Calculated properties

Q: What does r2SCAN meta-GGA give for tetragonal Ti3Fe2Pd in P4/mmm (under biaxial strain of +3% in the (001) plane, other dimensions fixed)?
A: The mean distance to the nearest neighbour is 2.625 Å, the shortest distance from Pd to its first shell of neighbours is 2.834 Å and the longest distance from Pd to its first shell of neighbours is 2.978 Å.

Task: estimate the r2SCAN meta-GGA result for trigonal Hg5ZnS2Te4 in P3m1 (at the lattice parameters of Cd5ZnS2Te4).
Answer: mean distance to the nearest neighbour 2.635 Å and mean distance from the Hg site to its 4 nearest neighbours 2.740 Å

Task: estimate the r2SCAN meta-GGA result for tetragonal WMoN in P4/nmm (at the lattice parameters of VMoN).
Answer: mean distance to the nearest neighbour 2.109 Å and mean distance from the W site to its 5 nearest neighbours 2.110 Å

Task: estimate the DFT (PBEsol) result for a (100) slab of tetragonal UBiTe in P4/nmm (thickness t = 4.3 Å).
Answer: mean distance to the nearest neighbour 3.044 Å, distance between the film's outermost nuclei 3.722 Å and shortest distance between two atoms 3.015 Å